formula & symmetry & case & theory & remark & orientation-averaged phonon thermal conductivity at 300 K from the Boltzmann transport equation using r²SCAN+U and a modified mass for one element [W m⁻¹ K⁻¹] & lattice thermal conductivity along the most conductive direction at 300 K from the Boltzmann transport equation (r2SCAN+U, atomic mass of one element changed) [W m⁻¹ K⁻¹] & lattice thermal conductivity along the least conductive direction at 300 K (BTE, r2SCAN+U, atomic mass of one element modified) [W m⁻¹ K⁻¹] & κ$_{L}$,max/κ$_{L}$,min at 300 K with the mass of one element modified (r²SCAN+U, BTE) & average κ$_{L}$ without isotope scattering at 300 K (r2SCAN+U BTE, one element's mass changed) [W m⁻¹ K⁻¹] & a-axis lattice thermal conductivity at 300 K (BTE, r2SCAN+U, atomic mass of one element modified) [W m⁻¹ K⁻¹] \\
\hline
tetragonal CaCu$_{2}$O$_{4}$Ra & P4/mmm & temperature: 300, grain: 50, mass of: Ca, mass: 87.6 & Boltzmann equation in r2SCAN+U, with Ca's mass set to 87.6 & without scattering by spins & 4.52 & 5.51 & 2.55 & 2.16 & 4.54 & 5.51 \\